Calculations on Sr4LaMn5O15 [C2/m] with r²SCAN+U yield a CBM effective mass of 0.20 m₀.

Calculations on Sc5As4S [I4/m] with r²SCAN yield a stiffness coefficient c16 of 16.2 GPa.

Calculations on Hf2CoCuGe2 [P3m1] with LDA yield an average volume per atom of 15.0 A^3/atom.

With r²SCAN, we obtain for Ti2NbV [Imm2] a bulk modulus B of 121 GPa.